Simulation summary

Within r2SCAN, TiPt₉Ga₂ (space group P4/mmm) is found to have a perceptual lightness L* of 83, a CIELAB a* of -2, a b* value of -1 and a C* of 2.